formula; space group; functional; remark; result
Al₁₂Si; #204; PET-OMat-S (machine-learned potential); -; volume of the unit cell (26 atoms) 438.3 Å³
RuMoCN; #38; r²SCAN+SOC; -; "unit cell volume (Z = 4) 160.9 Å³; volume per atom 10.05 Å³"
HoZn₅; #194; DFT-r2SCAN; -; unit cell volume (36 atoms) 592.6 Å³
Zr₂TaRu₆Zn₃; #65; PET-OMAD-S (machine-learned potential); -; unit cell volume (24 atoms) 353.3 Å³
Li₂SrTa₂Se₇; #139; MACE-MPA-0 (machine-learned potential); -; "cell volume V 560.9 Å³; number of atoms in the cell 24; volume per atom 23.37 Å³"
Li₃VO₄; #12; DFT-PBEsol; -; volume of the conventional unit cell (Z = 2) 131.3 Å³
YPd₂Al₃; #191; PET-OMat-S (machine-learned potential); -; "cell volume V 106.4 Å³; number of formula units Z 1"
Cs₂MgSn₃Se₈; #19; DFT-HSE06; it relaxed far from the starting structure; "cell volume 2072 Å³; number of atoms in the cell 56; volume per atom 37.00 Å³"
wurtzite CdTe; P63mc; DFT (LDA); -; "unit cell volume 132.5 Å³; number of formula units Z 2"
alpha-Ti₃SiC₂; -; DFT (LDA); -; volume of the unit cell (12 atoms) 137.8 Å³
ordered TaW₀.₅Mo₀.₅Al₆; #47; MACE-MPA-0 (machine-learned potential); -; "cell volume V 238.6 Å³; number of atoms in the cell 16"
Zr3SnC; Pm-3m; DFT-r2SCAN; -; cell volume V (5 atoms) 95.00 Å³